Calculated properties

Formula; Symmetry; Theory; Calculated minimum direct energy gap [eV]; ρ [g cm⁻³]; Energy relative to competing phases [meV per atom]
BeSi6C6; P-3m1, No. 164; DFT-HSE06; 2.62; 2.96; 124